Q: What does DFT-r2SCAN give for La2CuAl7 (P-4m2)?
A: The Drude plasma energy ħΩ_p is 2.55 eV, the Fermi-surface rms average of vF is 4.34 ×10⁵ m/s, the ρ0λ product is 35.9 ×10⁻¹⁶ Ω m², the minimum unscreened plasma frequency is 2.33 eV, the Drude plasma energy (maximum over directions) is 2.65 eV and the ρλ product along the best axis is 33.3 ×10⁻¹⁶ Ω m².

Q: What does DFT-r2SCAN give for ordered Ba₀.₇₅Ca₀.₂₅Pt₂ (R3m, #160)?
A: The dNN(Pt–Pt) is 2.74 Å, the distance between the nearest barium and platinum atoms is 3.21 Å and the distance between the nearest calcium and platinum atoms is 3.21 Å.